Q: What does r2SCAN give for tetragonal Fe4GaIr5 (space group P4/mmm)?
A: The DOS at the Fermi level (SOC included) is 0.29 per eV per atom.

Task: estimate the r2SCAN result for FeB-type PtY.
Answer: DOS at the Fermi level (SOC included) 0.59 per eV per atom and atomization energy per atom with SOC 5.93 eV/atom

Task: estimate the r2SCAN result for monoclinic NaO6Sr2W (space group P2_1/c).
Answer: DOS at the Fermi level (SOC included) 0.16 per eV per atom

Q: What does r2SCAN give for orthorhombic Ir3Si4Zr2 (space group Cmce)?
A: The DOS at the Fermi level (SOC included) is 0.28 per eV per atom and the atomization energy per atom with SOC is 6.41 eV/atom.